Computed values

When Ca4YO(BO3)3 (Cm) is calculated with r2SCAN, the mean phonon frequency (Ca) is 226 cm-1, the mean phonon frequency (Y) is 181 cm-1, the mean phonon frequency (B) is 903 cm-1 and the mean phonon frequency (O) is 461 cm-1.

When HgBeTe2 (I-42d) is calculated with r2SCAN+rVV10, the mean phonon frequency (Hg) is 63 cm-1, the mean phonon frequency (Be) is 417 cm-1 and the mean phonon frequency (Te) is 115 cm-1.